compound, symmetry, functional, remark, result
Li2VN2, Ibam, r2SCAN meta-GGA, -, volume of the conventional unit cell (Z = 4) 214.4 Å³
NiAl2Cl8, C2/c, r2SCAN+U+rVV10, -, conventional cell volume 1076 Å³; number of formula units Z 4
MoPt8, I4/mmm, DFT (PBEsol), -, volume of the unit cell (18 atoms) 270.0 Å³
Cu3ZnO4, Cmmm, DFT (PBEsol), -, unit cell volume 149.1 Å³; number of formula units Z 2; volume per atom 9.316 Å³
Li2SiS3, Cmc21, r2SCAN+D3(BJ), -, cell volume 457.9 Å³; number of atoms in the cell 24
vacancy-ordered double perovskite Cs2TcCl6, Fm-3m, r2SCAN+rVV10, -, cell volume 1049 Å³; number of atoms in the cell 36
Mg2VWO6, P1, r2SCAN+U, -, unit-cell volume (Z = 1) 105.1 Å³
rock-salt LaP, -, BLYP, -, volume of the unit cell (Z = 4) 235.0 Å³
Mg2ZnCd3O6, Cm, SevenNet-l3i5 (machine-learned potential), -, volume of the unit cell (24 atoms) 348.2 Å³
SmMnC4, Pbam, DFT (PBE), -, unit-cell volume (Z = 4) 227.5 Å³; volume per atom 9.480 Å³
InGaAl2P4, Amm2, HSEsol, -, volume of the conventional unit cell 340.6 Å³; number of formula units Z 2
MnReSb8, P1, RPBE, doubtful, unit cell volume 287.7 Å³; number of formula units Z 1
TaTi4W5, P4/mmm, r2SCAN+D3(BJ)+SOC, -, unit cell volume (10 atoms) 158.2 Å³; volume per atom 15.82 Å³
Ag2GaAlS4, I-4, HSE06 hybrid DFT, -, conventional cell volume 345.1 Å³; number of formula units Z 2
Sr2TeBr2, R-3m, rVV10, -, volume of the conventional unit cell (hexagonal axes) 554.2 Å³; number of formula units Z 3
GaAl2P2Sb, I-4m2, DFT (PBEsol), -, unit cell volume (12 atoms) 276.5 Å³